When tetragonal MgSr$_{4}$Te$_{5}$ (space group I4/mmm) is calculated with PBEsol, the unit cell volume is 685.0 Å³ and the number of formula units Z is 2.

When tetragonal Al$_{2}$GaN$_{3}$ (space group I$\bar{4}$m2) is calculated with PBEsol, the unit cell volume is 129.3 Å³ and the number of formula units Z is 2.

We ran SCAN+rVV10 on orthorhombic SnSi$_{5}$C$_{2}$ (space group Pmm2) and found that its unit cell volume (8 atoms) is 115.6 Å³.

We ran PBEsol on RuCoCu4Al6 (space group P2/m) and found that its volume of the conventional unit cell (Z = 1) is 162.4 Å³.

When monoclinic Rb$_{6}$ClBr$_{5}$ (space group C2/m) is calculated with SevenNet-l3i5 (machine-learned potential), the volume of the conventional unit cell (24 atoms) is 871.2 Å³.

When Mg2NCl (space group R-3m) is calculated with PET-OMat-S+D3(BJ) (machine-learned potential), the unit cell volume (hexagonal axes, 12 atoms) is 164.7 Å³.

We ran r2SCAN+SOC on tetragonal PdCs$_{2}$H$_{2}$ (space group I4/mmm) and found that its conventional cell volume is 270.0 Å³, its number of formula units Z is 2 and its volume per atom is 27.00 Å³.

When Sc4AsTe4 (space group C2/m) is calculated with MS1, the unit cell volume (Z = 2) is 482.3 Å³.

We ran PBEsol on monoclinic SnC$_{2}$O$_{6}$ (space group C2) and found that its unit cell volume is 177.4 Å³, its number of atoms in the cell is 18 and its volume per atom is 9.854 Å³.

When triclinic AuSeH (space group P$\bar{1}$) is calculated with rVV10, the conventional cell volume is 128.2 Å³, the number of formula units Z is 2 and the volume per atom is 21.36 Å³.

When cubic Rh$_{3}$Ru (space group Pm$\bar{3}$m) is calculated with PBEsol+D3(BJ)-ATM, the unit cell volume is 52.88 Å³ and the number of formula units Z is 1.

We ran LDA on rhombohedral barium carbonate (BaCO$_{3}$) (space group R32) and found that its cell volume V (hexagonal axes, 15 atoms) is 242.5 Å³ and its volume per atom is 16.16 Å³.

We ran r²SCAN on tetragonal InAcSrO$_{4}$ (space group I4mm) and found that its volume of the conventional unit cell (14 atoms) is 221.3 Å³.

When hexagonal strontium monotelluride (SrTe) (space group P6$_{3}$/mmc) is calculated with PBEsol, the unit cell volume is 146.3 Å³ and the number of atoms in the cell is 4.

We ran PBEsol on tetragonal GaRu$_{3}$Ti$_{2}$ (space group P4/mmm) and found that its volume of the unit cell (Z = 1) is 83.18 Å³.

When A15 IrCr$_{3}$ is calculated with HSE06+D3, the conventional cell volume (Z = 2) is 108.8 Å³ and the volume per atom is 13.60 Å³.

When monoclinic ThSrBr$_{6}$ (space group C2/m) is calculated with r2SCAN+D3(BJ), the unit cell volume (Z = 2) is 606.2 Å³.

When CoNi3Pd2 (space group P2/m) is calculated with HSE06 (remark: doubtful), the unit cell volume (6 atoms) is 77.78 Å³.

We ran HSE06 on BeThO3 (space group Pm-3m) and found that its conventional cell volume (Z = 1) is 47.60 Å³.

When orthorhombic zirconium orthogermanate (ZrGeO$_{4}$) (space group Cmmm) is calculated with r²SCAN, the unit cell volume is 133.8 Å³, the number of atoms in the cell is 12 and the volume per atom is 11.15 Å³.

We ran r2SCAN+D4 on ScTa4C3F (space group P-3m1) and found that its cell volume is 231.8 Å³ and its number of formula units Z is 2.

We ran r²SCAN on tetragonal Ru$_{2}$LuSi$_{2}$ (space group I4/mmm) and found that its unit-cell volume (Z = 2) is 161.2 Å³.

When orthorhombic PdP$_{2}$O$_{6}$ (space group Pmna) is calculated with r²SCAN, the cell volume (18 atoms) is 244.6 Å³.

When rhombohedral Ga$_{4}$Ir$_{2}$Sc (space group R$\bar{3}$m) is calculated with PBEsol, the volume of the unit cell (hexagonal axes) is 332.7 Å³ and the number of atoms in the cell is 21.

We ran PBEsol on cubic AlFeMnW (space group F$\bar{4}$3m) and found that its unit cell volume is 195.0 Å³ and its number of formula units Z is 4.

We ran r²SCAN on LaPtIn (space group P-62m) and found that its cell volume is 216.0 Å³ and its number of atoms in the cell is 9.

We ran r2SCAN+U on NaNiMoF6 (space group P42nm) and found that its conventional cell volume is 230.2 Å³, its number of formula units Z is 2 and its volume per atom is 12.79 Å³.

When orthorhombic lead zinc vanadate hydroxide (PbZnVO$_{4}$(OH)) (space group P2$_{1}$2$_{1}$2$_{1}$) is calculated with r2SCAN+U, the conventional cell volume (36 atoms) is 432.7 Å³.

When orthorhombic ZrNb$_{2}$C$_{3}$ (space group Immm) is calculated with PET-MAD-S 1.6 (machine-learned potential), the unit-cell volume is 141.3 Å³ and the number of atoms in the cell is 12.

When Pd2CoIn (space group P4/mmm) is calculated with r2SCAN+rVV10, the unit cell volume is 60.95 Å³ and the number of atoms in the cell is 4.

We ran PET-OMat-S (machine-learned potential) on rutile-type silicon(IV) oxide and found that its cell volume is 48.30 Å³ and its number of atoms in the cell is 6.

We ran PBEsol on half-Heusler SnPtSc and found that its volume of the unit cell is 254.6 Å³ and its number of formula units Z is 4.